Calculated properties

We ran r²SCAN+rVV10 on orthorhombic BaO₂ in Cmcm, orthorhombic and found that its cell volume V (12 atoms) is 198.1 Å³.

When rhombohedral Al₅P₂As₂Sb in R3m, rhombohedral is calculated with PBE0, the conventional cell volume (hexagonal axes) is 691.9 Å³ and the number of formula units Z is 3.

When trigonal Mn₃Si₂Se₆ in P3̄1c, trigonal is calculated with r²SCAN, the cell volume (Z = 2) is 494.8 Å³ and the volume per atom is 22.49 Å³.

We ran r²SCAN on BeGe2Si28N40 in Pm and found that its volume of the unit cell (71 atoms) is 735.6 Å³.

We ran r²SCANh on monoclinic CuGa₁₅As₁₅I in Cm, monoclinic and found that its unit cell volume is 1472 Å³ and its number of formula units Z is 2.

We ran GGA-PBE on trigonal Eu₂Mn₂S₃I₂ in P3̄m1, trigonal and found that its cell volume (9 atoms) is 282.5 Å³.

We ran r²SCAN+rVV10 on rhombohedral Y₈Sn₃Te₄Se in R3̄m, rhombohedral and found that its volume of the conventional unit cell (hexagonal axes, Z = 3) is 1390 Å³.

When rhombohedral Cs₂RbRhF₆ in R3̄, rhombohedral is calculated with r²SCAN (remark: doubtful), the volume of the unit cell (hexagonal axes, 30 atoms) is 593.5 Å³.

We ran HSEsol on triclinic Rb₄LiSn₈TeI₃Br₈Cl₈ in P1, triclinic and found that its unit cell volume is 1121 Å³, its number of formula units Z is 1 and its volume per atom is 33.98 Å³.

We ran HSE on orthorhombic BiMoO₄ in Cmcm, orthorhombic and found that its unit-cell volume is 322.8 Å³ and its number of atoms in the cell is 24.

When AgBr in F-43m is calculated with PBE+D3(BJ), the unit-cell volume is 241.1 Å³, the number of formula units Z is 4 and the volume per atom is 30.14 Å³.

We ran r²SCAN+rVV10 on tetragonal BeF₂ in I4/mcm, tetragonal and found that its volume of the unit cell (12 atoms) is 130.3 Å³.

We ran HSE on tetragonal BePbZn₂S₄ in I4̄2m, tetragonal and found that its unit cell volume (Z = 2) is 336.3 Å³.

We ran r²SCAN+rVV10 on CoTaTe3 in P21/m and found that its volume of the unit cell (Z = 2) is 258.8 Å³.

We ran r²SCAN on Co4PdNi3 in C2/m and found that its volume of the unit cell is 180.3 Å³ and its number of formula units Z is 2.

We ran r²SCAN+rVV10 on trigonal CaGe₂ in P3̄m1, trigonal and found that its conventional cell volume (Z = 1) is 68.13 Å³.

When orthorhombic Cu₂ZnInGaSe₅ in C222₁, orthorhombic is calculated with HSE, the unit cell volume is 937.2 Å³ and the number of atoms in the cell is 40.

When hexagonal Zr₃Ti₂Si₃ in P6₃/mcm, hexagonal is calculated with r²SCAN, the cell volume is 280.0 Å³ and the number of formula units Z is 2.

We ran HSE on rhombohedral CaSrF₂ in R3̄m, rhombohedral and found that its cell volume (hexagonal axes) is 273.0 Å³, its number of formula units Z is 3 and its volume per atom is 22.75 Å³.

We ran GGA-PBE on rhombohedral Bi₂Te₃ in R3̄m, rhombohedral and found that its unit cell volume (hexagonal axes) is 566.1 Å³ and its number of atoms in the cell is 15.

We ran SevenNet-l3i5 (machine-learned potential) on Ca3La3CdPb in R-3m and found that its cell volume (hexagonal axes, 24 atoms) is 798.5 Å³.

We ran PBEsol+D3(BJ) on fluorite-type Al₂Cu and found that its cell volume is 182.6 Å³ and its number of atoms in the cell is 12.

When monoclinic Sc₂InN₃ in C2/m, monoclinic is calculated with SevenNet-0 (machine-learned potential), the unit cell volume is 286.8 Å³ and the number of formula units Z is 4.

We ran r²SCAN+rVV10 on trigonal TlSnNb₂S₄ in P3̄m1, trigonal and found that its conventional cell volume is 343.5 Å³ and its number of formula units Z is 2.

When rhombohedral MgAu₆Zn₈ in R3̄, rhombohedral is calculated with r²SCAN, the cell volume V (hexagonal axes) is 784.8 Å³, the number of atoms in the cell is 45 and the volume per atom is 17.44 Å³.

When trigonal W₄Mo₂O₁₅F₃ in P3̄m1, trigonal is calculated with GGA-PBEsol, the conventional cell volume (Z = 1) is 340.6 Å³ and the volume per atom is 14.19 Å³.

We ran r²SCAN on orthorhombic BaPb₂Ti₃O₉ in Cmmm, orthorhombic and found that its unit-cell volume is 372.3 Å³, its number of atoms in the cell is 30 and its volume per atom is 12.41 Å³.

We ran PET-OMat-S (machine-learned potential) on MnReB8 in P2/m and found that its unit cell volume is 78.09 Å³ and its number of atoms in the cell is 10.

We ran r²SCAN on tetragonal ReOs₂GaGe₄ in P4̄n2, tetragonal and found that its cell volume is 485.4 Å³ and its number of atoms in the cell is 32.

We ran r²SCAN on tetragonal Sc₂TaCo₅B₂ in P4/mbm, tetragonal and found that its conventional cell volume (20 atoms) is 234.8 Å³ and its volume per atom is 11.74 Å³.

We ran BLYP on rhombohedral CaYSeS in R3m, rhombohedral and found that its unit cell volume (hexagonal axes, Z = 3) is 294.1 Å³.

When rhombohedral SnF₃ in R3̄, rhombohedral is calculated with r²SCAN+rVV10, the unit cell volume (hexagonal axes, 24 atoms) is 310.1 Å³.